Calculated properties

- HfVO4 (Pmc21, no. 26): DFT (r2SCAN) volume of the unit cell 214.0 Å³, number of atoms in the cell 12
- Rb2TlCu2F7 (I4/mmm): DFT (r2SCAN) unit-cell volume (Z = 2) 370.3 Å³, volume per atom 15.43 Å³
- Mg2ZnWO6 (R3, no. 146): hybrid DFT (HSE06) conventional cell volume (hexagonal axes, 30 atoms) 315.9 Å³
- Nb2CoIr (P4/mmm): rVV10 unit cell volume (4 atoms) 62.77 Å³, volume per atom 15.69 Å³
- LaCuGa (P-62m): PET-OMAD-S (machine-learned potential) unit cell volume 179.3 Å³, number of atoms in the cell 9
- beta-cristobalite SiO2 (I-42d): DFT (PBEsol) unit cell volume (Z = 4) 184.0 Å³
- LaTi2Ge4 (I4/mmm): DFT (r2SCAN) cell volume V (14 atoms) 261.2 Å³
- cubic Laves phase GdFe2: r2SCANh volume of the unit cell 419.3 Å³, number of formula units Z 8